First-principles data

Compound, Space group, Functional, Result
ordered Ti₃In₀.₅Ga₀.₅N, Fm3̄m, LAK, volume of the conventional unit cell 587.0 Å³; number of atoms in the cell 40
BaRh₂Ga₃, P6/mmm, GGA-PBEsol, volume of the conventional unit cell 113.4 Å³; number of formula units Z 1
RbNdTeSe, R3m, r²SCAN+rVV10, "volume of the conventional unit cell (hexagonal axes, 12 atoms) 424.6 Å³"
LaTlSeTe, R3m, optB88-vdW, "volume of the conventional unit cell (hexagonal axes, 12 atoms) 421.4 Å³; volume per atom 35.11 Å³"
BOF, Pnma, r²SCAN, volume of the conventional unit cell (Z = 4) 132.2 Å³
YSc₂Ga₂N₅, R3m, GGA-PBE, "volume of the conventional unit cell (hexagonal axes, Z = 3) 342.5 Å³"
W2CoRh, Pmm2, HSE, volume of the conventional unit cell 54.59 Å³; number of formula units Z 1
MgCN₂, P6₃/mmc, HSE, volume of the conventional unit cell (8 atoms) 87.20 Å³; volume per atom 10.90 Å³
Sc₄C₃N, Pm3̄m, r²SCAN, volume of the conventional unit cell (Z = 1) 100.1 Å³; volume per atom 12.51 Å³
Mn₂N, P6₃/mmc, r²SCAN, volume of the conventional unit cell 51.53 Å³; number of atoms in the cell 6
InAl₂BN₄, P4̄2m, optB88-vdW, volume of the conventional unit cell (Z = 1) 83.30 Å³
KSe₃Cl, R3m, GGA-PBEsol, volume of the conventional unit cell (hexagonal axes) 459.1 Å³; number of atoms in the cell 15
MgZnCd₂Te₄, Amm2, r²SCAN, volume of the conventional unit cell 530.1 Å³; number of formula units Z 2
W₂RuPt, Cmmm, SOGGA11, volume of the conventional unit cell 121.0 Å³; number of formula units Z 2
Cs₂CaH₄, I4/mmm, r²SCAN, volume of the conventional unit cell 327.0 Å³; number of atoms in the cell 14
CsSc(SeO3)2, Pnma, r²SCANh, volume of the conventional unit cell 692.8 Å³; number of formula units Z 4
In₃Ga₄P₆As, R3m, r²SCAN, volume of the conventional unit cell (hexagonal axes) 964.0 Å³; number of formula units Z 3; volume per atom 22.95 Å³
LaNi₂SbN, Cmcm, BLYP, volume of the conventional unit cell 356.0 Å³; number of formula units Z 4
La₄ZrPb₃O₄, I4mm, r²SCAN, volume of the conventional unit cell 587.7 Å³; number of atoms in the cell 24
Li₂Lu₂Pd₂SnSi, R3m, r²SCAN, volume of the conventional unit cell (hexagonal axes) 408.5 Å³; number of formula units Z 3
Ni₅Pd₃, I4/mmm, GGA-PBE, volume of the conventional unit cell (16 atoms) 203.8 Å³; volume per atom 12.74 Å³
GeSi₂Se₆, C2/c, HSEsol, volume of the conventional unit cell (Z = 4) 925.2 Å³
Sr₃Cu₃Zn, Imm2, r²SCAN, volume of the conventional unit cell (Z = 2) 370.6 Å³
MnZn₃, P6₃/mmc, GGA-PBEsol, volume of the conventional unit cell 105.5 Å³; number of atoms in the cell 8
ErMgPd, P6̄2m, r²SCAN, volume of the conventional unit cell 189.1 Å³; number of atoms in the cell 9; volume per atom 21.01 Å³
Hf₂Ti, Pnma, r²SCAN, volume of the conventional unit cell (Z = 4) 248.8 Å³
Cu₈Ga₇RhO₁₆, C2/m, r²SCANh, volume of the conventional unit cell 698.2 Å³; number of atoms in the cell 64
MgNiRh₁₄, P4/mmm, r²SCAN, volume of the conventional unit cell 218.9 Å³; number of atoms in the cell 16
CoPt₂Si₆, P3̄m1, TM, volume of the conventional unit cell (9 atoms) 131.0 Å³; volume per atom 14.55 Å³
IrCo₃, Imm2, SevenNet-0 (machine-learned potential), volume of the conventional unit cell (Z = 2) 92.88 Å³
CuHg2InTe4, Cm, N12, volume of the conventional unit cell 521.1 Å³; number of atoms in the cell 16
ordered Ga₀.₂₅Al₀.₇₅As, Pm, GGA-PBEsol, volume of the conventional unit cell 183.0 Å³; number of atoms in the cell 8; volume per atom 22.87 Å³